First-principles data

formula	symmetry	case	functional	remark	result	measured
TaVCSe2	P3m1	same cell size and shape as TaNbCSe2	rVV10	without LO-TO splitting	highest Γ-point phonon frequency 510 cm^-1	-
Ni5Au	P4/mmm	-	HSE06	doubtful: the run may have ended in a false, metastable or unconverged electronic or spin state	minimum optical phonon frequency ω_min at the Γ point (imaginary modes negative) -295.5 cm^-1	-
infinite-layer SrCuO2	-	under uniaxial strain of +1.2% in the [110] direction	MGGAC	-	D(E) averaged from about 0.2 eV below to about 0.2 eV above EF 0.180 states/eV per atom; Fermi velocity averaged over the Fermi surface 6.696 10⁵ m/s	-
K2NaBP2	C2/m	at 300 K	r2SCAN+rVV10	-	cubic anharmonic force as a percentage of the harmonic force at classical thermal displacements 22	-
monolayer PtSe2 contacted by NbSe2	-	-	r2SCAN+rVV10 with HSE06 band edges	this method failed a lab check: a barrier's change between two contacts, against spectra	n-type barrier height 1.308 eV; p-type barrier height 0.434 eV	-
tetragonal Pt2Si(112) on top of cubic CdTe(110)	-	-	r2SCAN+rVV10 with HSE06 band edges	this method failed a lab check: a barrier's change between two metals on one substrate	n-type barrier height 0.28 eV; p-type barrier height 1.02 eV	-
tetragonal YPO4(100)/orthorhombic Ca3GeO(110) junction	-	-	r2SCAN+rVV10 with HSE06 band edges	-	valence band offset (YPO4 relative to Ca3GeO) -5.08 eV; conduction band offset (YPO4 relative to Ca3GeO) 2.18 eV	-
Ni6PdPt5	Immm	-	r2SCAN	-	palladium site moment 0.33 Bohr magnetons	-
P63/mmc TaS2(0001) on Fd-3m PrMg2(111)	-	-	r2SCAN+rVV10	-	W_sep 2.38 J/m^2; shortest film–substrate distance 2.46 angstrom; work function difference (TaS2 minus PrMg2) 2.94 eV	-
Ce2O2Se	P-3m1	-	HSE06	-	volume 19.9 Å3/atom	-
Sr3CoPtO6	R-3c	Al-for-Co substitution, on 1 of 4 sublattice sites	r2SCAN	-	net spin magnetic moment per cell 8 Bohr magnetons; largest local spin magnetic moment μ_spin 2.431 Bohr magnetons	-
Na3Ni3AsO8	P-1	-	r2SCAN+U	-	E_f -1.48 eV per atom	-
Ni3Al15Ge4	Im-3m	-	r2SCAN	-	plasma energy ħω_p 2.33 eV; vF,rms 4.20 ×10⁵ m/s; figure of merit ρ0λ 42.0 ×10⁻¹⁶ Ω m²	-
Hf20Ag3BeSn12	P-31m	-	r2SCAN	-	calculated density 11.86 g cm⁻³; decomposition energy (negative if stable) 22 meV atom⁻¹; E_coh 5.37 eV per atom; electronic density of states at the Fermi level N(EF) 0.55 per eV per atom	-
Ti9C2N4	P-3c1	-	r2SCAN	-	spectral reflectance R(λ) at 450 nm 44 %; spectral reflectance R(λ) at 550 nm 48 %; spectral reflectance R(λ) at 633 nm 51 %; spectral reflectance R(λ) at 650 nm 51 %	-
Cu2MgSiS4	Pmn2_1	-	strained cells' stresses (r2SCAN)	-	longitudinal modulus used as AMSET input 122 GPa	-
TbNiGa	Pnma	-	r2SCAN	-	magnitude of the Ga quadrupole coupling constant 21.5 MHz; highest zero-field quadrupole resonance frequency of the Ga nuclei 10.7 MHz	-
La3PdGa3	C2/m	-	r2SCAN	-	ρλ product along the least favorable axis 57.1 ×10⁻¹⁶ Ω m²	-
amorphous germanium-antimony-selenium (47 at.% Ge, 19 at.% Sb and 34 at.% Se)	-	-	r2SCAN+rVV10	a learned potential made the glass	mass density (ρ) 5.14 g cm⁻³	-
Ag6Cd3Sb4Se9S3	R3	temperature: 300	HSE06	-	BTE-calculated κ_latt in the direction of easiest heat flow at 300 K (DFT-HSE06) 0.55 W/m·K; HSE06-BTE average κ_lat at 300 K with no isotope scattering 0.55 W/m·K; relative contribution of four-phonon processes to the scattering of heat-carrying modes at 300 K, from the Boltzmann transport equation with HSE06 28.5 %; mean free path above which phonons carry half of the heat at 300 K (Boltzmann transport, HSE06) 50.0 nm; κph(300 K) along a from HSE06 Boltzmann transport calculations 0.55 W/m·K; BTE-calculated LTC along the b axis at 300 K using HSE06 0.55 W/m·K	-
CuMoF6	P-1	-	r2SCAN+U	-	effective mass of holes at 20° to the ac-plane normal 4.5 m_0; hole effective mass at 30° from the b axis 8.8 m_0; m* of holes at 36° from the c-axis 11 m_0	-
RbSb(PO4)2	P-3	-	r2SCAN + SOC	-	VB spin splitting 0.00 meV; k-linear spin-splitting coefficient of the valence band 0.00 eV Å; spin-splitting energy ΔE (CB) 0.00 meV; spin-splitting strength α in the conduction band 0.00 eV Å	-
FrPu2F8	C2/m	-	HSE06	-	calculated bandgap Eg for a single spin orientation 7.86 eV	-
InCrO4F	C2/m	-	r2SCAN	-	occupation n_2p per O atom 4.7; occupied O 2p band center relative to the valence band maximum -1.99 eV; occupation n_2p per F atom 5.5; occupied F 2p band center relative to the valence band maximum -2.46 eV	-
SnSi6C	P3m1	neutral antisite C on the Si sublattice (site 2 of 6), simulation box of 32 atoms	WC	doubtful: the k-mesh, or the interpolation on it, may be too coarse	D(E) averaged from about 0.4 eV below to about 0.4 eV above EF 0.177 states/eV per atom	-
BaTc2O8	C2/m	-	r2SCAN shifted to the HSE06 gap	-	n∞ 2.03; ε_inf 4.11; n(589 nm) 2.10; long-wavelength birefringence 0.044; birefringence (λ = 589 nm) 0.050; Abbe number 21	-
CuSc2InS4	Cmcm	-	r2SCAN	-	11 component of the elastic stiffness tensor in Voigt notation 123 GPa; 12 component of the elastic stiffness tensor in Voigt notation 41.0 GPa; 13 component of the elastic stiffness tensor in Voigt notation 31.9 GPa; 22 component of the elastic stiffness tensor in Voigt notation 97.4 GPa; 23 component of the elastic stiffness tensor in Voigt notation 42.0 GPa; 33 component of the elastic stiffness tensor in Voigt notation 111 GPa	-
MoCl3	P-31c	-	HSE06	-	calculated min. direct gap 3.68 eV	-
zirconium disulfide	P-3m1	-	HSE06+D3, of the electrons alone, at long wavelengths	-	Δn 0.666; optical index n 2.833	refractive index 1.74 (at 589 nm, least principal value)
Rb7ZrP4	Pmn2_1	-	r2SCAN+rVV10	-	DOS at EF 0.79 per eV per atom	-
rhombohedral LiNbO3(11-20)/tetragonal GeO2(100) junction	-	-	r2SCAN+rVV10 with HSE06 band edges	-	valence band offset (LiNbO3 relative to GeO2) -0.861 eV; conduction band offset (LiNbO3 relative to GeO2) 0.425 eV	-
ScCoC	P42/mmc	spins alternating (001) planes	r2SCAN	doubtful: it includes the strain energy of another functional's geometry	energy difference ΔE relative to the calculation started from ferromagnetic (FM) order 89.86 meV per Co atom	-